Computed values

With DFT-HSE06, we obtain for ScInS₃ [No. 141] a calculated minimum vertical gap between the valence and conduction bands of 2.43 eV.
With DFT-PBEsol, we obtain for AcScTeO₆ [No. 149] (uniaxial [0001] strain of +1%) an average volume per atom of 14.7 Å3/atom.
Calculations on CuCoS2 [R-3m] with PBEsol+U yield a conduction-band effective mass of 0.48 m0.
With PBEsol0, we obtain for BeZnS₂ [No. 156] (uniaxial [11̄00] strain of -1%) a calculated bandgap energy of 4.72 eV.
With DFT-r2SCAN, we obtain for LaRh₆Ge₃Sb [No. 187] a real part of the dielectric function at 633 nm of 2.7 and an imaginary dielectric function ε_2(633 nm) of 20.
Calculations on BaSrAuBi [F-43m] with r2SCAN+SOC yield a valence-band spin splitting of 64 meV, a coefficient α of the SOC-induced valence-band spin splitting of 1.5 eV Å and a SOC-induced conduction-band spin splitting of 1 meV.
Calculations on VOF [No. 87] with r2SCAN+U yield a maximum on-site magnetic moment of 1.52 Bohr magnetons, a J_s of 0.57 T and an energetic preference for ferromagnetism over the lowest-lying alternative ordering of 2 meV per magnetic atom.
With DFT-r2SCAN, we obtain for Mg4AuSn2 [Cmmm] a DOS(E_F) (with SOC) of 0.36 per eV per atom.
Calculations on the junction between In₀.₂₅Al₀.₃₇₅Ga₀.₃₇₅As and AlAs₀.₈₁₂₅P₀.₀₆₂₅Sb₀.₁₂₅ on a (001) InP substrate with HSE06+SOC yield a CBO (AlAs₀.₈₁₂₅P₀.₀₆₂₅Sb₀.₁₂₅ − In₀.₂₅Al₀.₃₇₅Ga₀.₃₇₅As) of 0.191 eV, a VBO (In₀.₂₅Al₀.₃₇₅Ga₀.₃₇₅As − AlAs₀.₈₁₂₅P₀.₀₆₂₅Sb₀.₁₂₅) of 0.131 eV, a calculated bandgap of In₀.₂₅Al₀.₃₇₅Ga₀.₃₇₅As of 1.185 eV and a calculated bandgap of AlAs₀.₈₁₂₅P₀.₀₆₂₅Sb₀.₁₂₅ of 1.507 eV.
With DFT-HSE06, we obtain for Ba2CrNbO6 [Fm-3m] a calculated minimum vertical gap between the valence and conduction bands of 3.72 eV.
With DFT-r2SCAN, we obtain for NdRu2Si2 [I4/mmm] a bulk modulus B_0 of 142 GPa.
With DFT-HSE06, we obtain for a chromium atom occupying a copper lattice site (Cr_Cu) in Cu₂In₂SeS₃ [No. 5] a trap level E_t − E_v (0/+) of 0.83 eV and a trap depth E_c − E_t (0/+) of 0.26 eV.
Calculations on FeCoGa₂ [No. 123] with DFT-r2SCAN yield a heat of formation of -0.06 eV per atom.
Calculations on Tl3Au2Br7 [I4/mmm] with r2SCAN+rVV10 yield an energy width ΔE of the hyperbolic window of 0.74 eV and a mean imaginary part of the interband dielectric function from 800 to 2500 nm of 7.1.
With r2SCAN+rVV10, we obtain for amorphous (MgO)₀.₅(ZrO₂)₀.₅ (remark: a learned potential made the glass; this method failed its lab check; its conductivities tend to be low) an Allen-Feldman thermal conductivity at 100 K of 0.508 W m⁻¹ K⁻¹, an Allen-Feldman thermal conductivity at 150 K of 0.748 W m⁻¹ K⁻¹, an Allen-Feldman thermal conductivity at 200 K of 0.919 W m⁻¹ K⁻¹, an Allen-Feldman thermal conductivity at 250 K of 1.04 W m⁻¹ K⁻¹, an Allen-Feldman thermal conductivity at 400 K of 1.21 W m⁻¹ K⁻¹ and an Allen-Feldman thermal conductivity at 500 K of 1.27 W m⁻¹ K⁻¹.
Calculations on NiSb₂(101)/CuInO₂(011̄2) with r2SCAN+rVV10 with HSE06 band edges (remark: this method failed a lab check: a barrier's change between two metals on one substrate) yield an n-type SBH of 0.59 eV and a p-type SBH of 1.10 eV.